With DFT (r2SCAN), we obtain for EuNi₂P₂ (I4/mmm) a mean Bader basin volume (Eu) of 16.6 Å³, a mean Bader basin volume (Ni) of 11.6 Å³ and a mean Bader basin volume (P) of 16.7 Å³.

Calculations on Br₂CdCl₆Na₆ (Fm3̄m) with r2SCAN+rVV10 yield a mean Bader basin volume (Na) of 9.2 Å³, a mean Bader basin volume (Cd) of 15.9 Å³, a mean Bader basin volume (Br) of 39.5 Å³ and a mean Bader basin volume (Cl) of 34.6 Å³.

With DFT (r2SCAN), we obtain for Hf3Pd4P3 (Pnma) a mean Bader basin volume (Hf) of 13.2 Å³, a mean Bader basin volume (Pd) of 16.5 Å³ and a mean Bader basin volume (P) of 16.6 Å³.

With DFT (r2SCAN), we obtain for LaO₆Sr₂Ta (P2₁/c) a mean Bader basin volume (Sr) of 16.9 Å³, a mean Bader basin volume (La) of 18.2 Å³, a mean Bader basin volume (Ta) of 9.0 Å³ and a mean Bader basin volume (O) of 14.9 Å³.

Calculations on CuGaSr (P2₁3) with DFT (r2SCAN) yield a mean Bader basin volume (Sr) of 21.3 Å³, a mean Bader basin volume (Cu) of 23.2 Å³ and a mean Bader basin volume (Ga) of 26.3 Å³.

With DFT (r2SCAN), we obtain for Ca4PtAu (C2/c) a mean Bader basin volume (Ca) of 18.5 Å³, a mean Bader basin volume (Pt) of 43.2 Å³ and a mean Bader basin volume (Au) of 56.7 Å³.

With r2SCAN+rVV10, we obtain for AgBr₆IRb (Imm2) a mean Bader basin volume (Rb) of 27.2 Å³, a mean Bader basin volume (Ag) of 24.7 Å³, a mean Bader basin volume (I) of 33.2 Å³ and a mean Bader basin volume (Br) of 37.6 Å³.

Calculations on Prussian blue analogue C₆CrCsMnN₆ with DFT (r2SCAN) yield a mean Bader basin volume (Cs) of 42.5 Å³, a mean Bader basin volume (Mn) of 9.8 Å³, a mean Bader basin volume (Cr) of 8.2 Å³, a mean Bader basin volume (C) of 12.6 Å³ and a mean Bader basin volume (N) of 21.4 Å³.

With DFT (r2SCAN), we obtain for Cu₂NdO₄Y (P3̄m1) a mean Bader basin volume (Nd) of 16.8 Å³, a mean Bader basin volume (Y) of 13.2 Å³, a mean Bader basin volume (Cu) of 20.3 Å³ and a mean Bader basin volume (O) of 14.9 Å³.

With r2SCAN+rVV10, we obtain for Br₆Li₂NaSc (C2) a mean Bader basin volume (Na) of 9.3 Å³, a mean Bader basin volume (Li) of 3.8 Å³, a mean Bader basin volume (Sc) of 10.3 Å³ and a mean Bader basin volume (Br) of 38.6 Å³.

Calculations on N₂SrTh (R3̄m) with DFT (r2SCAN) yield a mean Bader basin volume (Sr) of 18.0 Å³, a mean Bader basin volume (Th) of 19.4 Å³ and a mean Bader basin volume (N) of 17.9 Å³.

With DFT (r2SCAN), we obtain for Sm3Mn4Sn4 (Immm) a mean Bader basin volume (Sm) of 20.7 Å³, a mean Bader basin volume (Mn) of 17.1 Å³ and a mean Bader basin volume (Sn) of 31.1 Å³.

With DFT (r2SCAN), we obtain for Co₂PtZr₅ (I4/mcm) a mean Bader basin volume (Zr) of 15.9 Å³, a mean Bader basin volume (Co) of 19.4 Å³ and a mean Bader basin volume (Pt) of 29.8 Å³.

Calculations on GaNbNi₄ (C2/m) with DFT (r2SCAN) yield a mean Bader basin volume (Nb) of 12.4 Å³, a mean Bader basin volume (Ni) of 12.1 Å³ and a mean Bader basin volume (Ga) of 12.3 Å³.

With DFT (r2SCAN), we obtain for Ag₂Pd₃Y₃ (P6₃/mcm) a mean Bader basin volume (Y) of 17.2 Å³, a mean Bader basin volume (Pd) of 27.0 Å³ and a mean Bader basin volume (Ag) of 19.7 Å³.

With DFT (r2SCAN), we obtain for Cu₂Y₃Zn (P3̄m1) a mean Bader basin volume (Y) of 17.0 Å³, a mean Bader basin volume (Cu) of 25.5 Å³ and a mean Bader basin volume (Zn) of 26.1 Å³.

Calculations on CsMnInCl4 (P21/m) with r2SCAN+U+rVV10 yield a mean Bader basin volume (Cs) of 38.0 Å³, a mean Bader basin volume (Mn) of 13.3 Å³, a mean Bader basin volume (In) of 30.3 Å³ and a mean Bader basin volume (Cl) of 33.0 Å³.

With r2SCAN+rVV10, we obtain for AgCa₂Sb (Fm3̄m) a mean Bader basin volume (Ca) of 14.8 Å³, a mean Bader basin volume (Ag) of 32.1 Å³ and a mean Bader basin volume (Sb) of 42.9 Å³.

With r2SCAN+rVV10, we obtain for FeSe₃Ta (Cmc2₁) a mean Bader basin volume (Fe) of 12.8 Å³, a mean Bader basin volume (Ta) of 13.6 Å³ and a mean Bader basin volume (Se) of 27.3 Å³.

Calculations on AgAsIn₂Se₂ (I4̄m2) with r2SCAN+rVV10 yield a mean Bader basin volume (Ag) of 23.9 Å³, a mean Bader basin volume (In) of 22.4 Å³, a mean Bader basin volume (As) of 32.4 Å³ and a mean Bader basin volume (Se) of 32.9 Å³.

With r2SCAN+rVV10, we obtain for RbNaTlSb (R3m) a mean Bader basin volume (Rb) of 31.7 Å³, a mean Bader basin volume (Na) of 11.1 Å³, a mean Bader basin volume (Tl) of 45.5 Å³ and a mean Bader basin volume (Sb) of 57.6 Å³.

With DFT (r2SCAN), we obtain for TaTi₂Zr (P4/mmm) a mean Bader basin volume (Zr) of 21.9 Å³, a mean Bader basin volume (Ti) of 14.7 Å³ and a mean Bader basin volume (Ta) of 25.8 Å³.

Calculations on Ag5Al4 (I4/mmm) with DFT (r2SCAN) yield a mean Bader basin volume (Ag) of 19.5 Å³ and a mean Bader basin volume (Al) of 12.5 Å³.

With DFT (r2SCAN), we obtain for ZrTaMo2 (Imm2) a mean Bader basin volume (Zr) of 14.1 Å³, a mean Bader basin volume (Ta) of 17.9 Å³ and a mean Bader basin volume (Mo) of 19.2 Å³.